Calculated properties

crystal & symmetry & method & result \\
\hline
Ta$_2$La$_2$CaN$_6$ & #139 & DFT-r2SCAN & shear modulus 76.2 GPa; E 195 GPa; Poisson ratio 0.28; density ρ 7.79 g cm⁻³; bulk modulus 144 GPa; elastic anisotropy index Aᵁ 0.95 \\
luzonite-type In$_{0.75}$Ga$_{0.25}$As & #215 & r²SCAN+rVV10 & shear modulus 32 GPa; E 82 GPa \\
MoW$_2$Ta$_3$ & #123 & DFT-r2SCAN & shear modulus 74.2 GPa; E 203 GPa; Poisson ratio 0.37; density ρ 16.6 g cm⁻³; bulk modulus 251 GPa; elastic anisotropy index Aᵁ 0.22 \\
IrFe$_3$Ba$_2$As$_4$ & #129 & DFT-r2SCAN & shear modulus 39 GPa; E 98 GPa \\
Zn$_2$CaF$_6$ & #162 & DFT-r2SCAN & shear modulus 32 GPa; E 84 GPa \\
Ru$_2$ZnBa$_3$O$_9$ & #194 & DFT-r2SCAN & shear modulus 53 GPa; E 138 GPa \\
PtMn$_4$Ti$_5$ & #123 & DFT-r2SCAN & shear modulus 75.9 GPa; E 190 GPa; Poisson ratio 0.25; density ρ 7.82 g cm⁻³; bulk modulus 127 GPa; elastic anisotropy index Aᵁ 0.17 \\
V$_3$O$_5$F & #6 & r²SCAN+U & shear modulus 94.8 GPa; E 246 GPa; Poisson ratio 0.30; density ρ 4.56 g cm⁻³; bulk modulus 201 GPa; elastic anisotropy index Aᵁ 0.59 \\
La2AgGa3 & Fmmm & DFT-r2SCAN & shear modulus 34.2 GPa; E 88.0 GPa; Poisson ratio 0.29; density ρ 6.80 g cm⁻³; bulk modulus 65.4 GPa; elastic anisotropy index Aᵁ 0.89 \\
BaSrMgGa & F-43m & DFT-r2SCAN & shear modulus 14.2 GPa; E 35.3 GPa; Poisson ratio 0.24; density ρ 3.81 g cm⁻³; bulk modulus 22.9 GPa; elastic anisotropy index Aᵁ 1.5 \\
Rb$_3$BAs$_2$ & #71 & r²SCAN+rVV10 & shear modulus 7 GPa; E 18 GPa \\
SnCoEr & #62 & DFT-r2SCAN & shear modulus 51.5 GPa; E 127 GPa; Poisson ratio 0.24; density ρ 9.36 g cm⁻³; bulk modulus 79.3 GPa; elastic anisotropy index Aᵁ 0.20 \\